compound	theory	strongest Raman line efficiency [×10⁻⁹ per cm per sr]	total Raman efficiency [×10⁻⁹ per cm per sr]
CsCl-type TbCd	DFT (r2SCAN)	0	0